compound; system; functional; non-4f unpaired-electron count for net charge +1; non-4f unpaired-electron count for net charge 0; non-4f unpaired-electron count for net charge -1
gamma-Sr₂GeSe₄; dysprosium on the strontium site, Wyckoff site 4a, x = 0, y = 0, z = 0; r2SCAN+rVV10 with HSE06 band edges; 0.00; 1; 0.00